With DFT-r2SCAN, we obtain for the calcium lutetium oxide CaLu₂O₄ in Pnma a unit cell volume of 369.9 Å³ and a number of formula units Z of 4. Calculations on Ba₃SiSe in Imma with DFT-r2SCAN yield a unit cell volume (20 atoms) of 871.6 Å³. Calculations on the yttrium copper oxide Y₂CuO₄ in Cmce with DFT-r2SCAN yield a unit cell volume (28 atoms) of 349.7 Å³. With optB88-vdW, we obtain for the thallium barium tin telluride Tl₂BaSn₂Te₄ in C2/m a unit cell volume of 679.3 Å³ and a number of formula units Z of 2. With DFT-r2SCAN, we obtain for the lutetium titanium germanide LuTiGe in P4/nmm a unit cell volume of 118.9 Å³ and a number of atoms in the cell of 6. With DFT-PBEsol, we obtain for fcc elemental silver a unit cell volume of 66.68 Å³ and a number of atoms in the cell of 4. Calculations on Na₆Cl₅Br in Cmmm with rev-vdW-DF2 yield a unit cell volume (24 atoms) of 556.8 Å³. Calculations on cubic antimony(III) oxide with r2SCAN+D3(BJ) yield a unit cell volume (Z = 16) of 1352 Å³. With DFT (LDA), we obtain for the lead palladium oxide Pb₂PdO₃ in Immm a unit cell volume of 180.2 Å³ and a number of atoms in the cell of 12. With OFR2, we obtain for ZrAu7 in Fm-3m a unit cell volume (32 atoms) of 567.5 Å³. With DFT-PBEsol, we obtain for K2MgZrSe3S in P1 a unit cell volume of 397.5 Å³ and a number of formula units Z of 2. Calculations on WCu₅ intermetallic in P6̄2m with PET-OMAD-S (machine-learned potential) yield a unit cell volume (6 atoms) of 72.80 Å³. Calculations on LiGeBr₃ in R3̄ with r2SCAN+rVV10 yield a unit cell volume (hexagonal axes, 30 atoms) of 796.2 Å³. Calculations on the francium tin sulfide FrSnS₃ in P1̄ with r2SCAN+rVV10 yield a unit cell volume (10 atoms) of 311.2 Å³ and a volume per atom of 31.12 Å³. With SCAN, we obtain for antiperovskite AlLu₃C in Pm3̄m a unit cell volume of 103.9 Å³, a number of atoms in the cell of 5 and a volume per atom of 20.78 Å³. With DFT-PBE, we obtain for HfTaSi4 in F222 a unit cell volume of 368.8 Å³, a number of atoms in the cell of 24 and a volume per atom of 15.37 Å³.